Computed values

r2SCAN meta-GGA predicts that AgCaZn$_5$ in Pnma has a calcium electric field gradient (V$_{zz}$) of 0.65 ×10²¹ V/m², an EFG asymmetry parameter η at the Ca site of 0.40, a magnitude of the Ca quadrupole coupling constant of 0.639 MHz, a highest-frequency Ca NQR line of 0.135 MHz, a silver electric field gradient (V$_{zz}$) of -3.16 ×10²¹ V/m² and an EFG asymmetry parameter η at the Ag site of 0.60.
r2SCAN meta-GGA predicts that Cr$_3$Ni$_2$Rh$_3$ in Immm has a nickel electric field gradient (V$_{zz}$) of -0.47 ×10²¹ V/m², an EFG asymmetry parameter η at the Ni site of 0.56, a magnitude of the Ni quadrupole coupling constant of 1.84 MHz and a highest-frequency Ni NQR line of 0.966 MHz.
r2SCAN meta-GGA predicts that GeO$_2$ in Ama2 has a germanium electric field gradient (V$_{zz}$) of 1.00 ×10²¹ V/m², an EFG asymmetry parameter η at the Ge site of 0.28, a magnitude of the Ge quadrupole coupling constant of 4.74 MHz and a highest-frequency Ge NQR line of 0.786 MHz.
r2SCAN meta-GGA predicts that BaSr2Ag3 in P4/mmm has a barium electric field gradient (V$_{zz}$) of -4.86 ×10²¹ V/m², an EFG asymmetry parameter η at the Ba site of 0.00, a magnitude of the Ba quadrupole coupling constant of 27.7 MHz, a highest-frequency Ba NQR line of 13.9 MHz, a strontium electric field gradient (V$_{zz}$) of 1.75 ×10²¹ V/m² and an EFG asymmetry parameter η at the Sr site of 0.00.
r²SCAN+rVV10 gives La2NiSb in Pnma a nickel electric field gradient (V$_{zz}$) of 10.6 ×10²¹ V/m², an EFG asymmetry parameter η at the Ni site of 0.74, a magnitude of the Ni quadrupole coupling constant of 41.6 MHz, a highest-frequency Ni NQR line of 22.6 MHz, an antimony electric field gradient (V$_{zz}$) of -4.56 ×10²¹ V/m² and an EFG asymmetry parameter η at the Sb site of 0.74.
r2SCAN meta-GGA gives CaK$_2$O$_{10}$Si$_4$ in P-1 a calcium electric field gradient (V$_{zz}$) of 3.57 ×10²¹ V/m², an EFG asymmetry parameter η at the Ca site of 0.58, a magnitude of the Ca quadrupole coupling constant of 3.52 MHz and a highest-frequency Ca NQR line of 0.728 MHz.
r2SCAN meta-GGA predicts that AgO$_8$Ta$_3$ in Ibam has a silver electric field gradient (V$_{zz}$) of -4.14 ×10²¹ V/m² and an EFG asymmetry parameter η at the Ag site of 0.85.
r²SCAN+rVV10 gives Ag$_4$Br$_6$Na in Amm2 a sodium electric field gradient (V$_{zz}$) of 0.36 ×10²¹ V/m², an EFG asymmetry parameter η at the Na site of 0.69, a magnitude of the Na quadrupole coupling constant of 0.910 MHz and a highest-frequency Na NQR line of 0.490 MHz.
r2SCAN meta-GGA predicts that IIrNaO$_6$ in P312 has a sodium electric field gradient (V$_{zz}$) of -0.40 ×10²¹ V/m², an EFG asymmetry parameter η at the Na site of 0.18, a magnitude of the Na quadrupole coupling constant of 1.00 MHz, a highest-frequency Na NQR line of 0.504 MHz and an iodine electric field gradient (V$_{zz}$) of 11.0 ×10²¹ V/m².
r²SCAN+rVV10 gives Sr8Bi5Se in I-4 a selenium electric field gradient (V$_{zz}$) of 4.18 ×10²¹ V/m² and an EFG asymmetry parameter η at the Se site of 0.00.
r²SCAN+U gives Fe$_2$O$_8$Sr$_3$Y in Cm an yttrium electric field gradient (V$_{zz}$) of -10.6 ×10²¹ V/m² and an EFG asymmetry parameter η at the Y site of 0.61.
r2SCAN meta-GGA gives NiSi$_2$Sm$_3$ in Pnma a nickel electric field gradient (V$_{zz}$) of 7.91 ×10²¹ V/m², an EFG asymmetry parameter η at the Ni site of 0.46, a magnitude of the Ni quadrupole coupling constant of 31.0 MHz and a highest-frequency Ni NQR line of 16.0 MHz.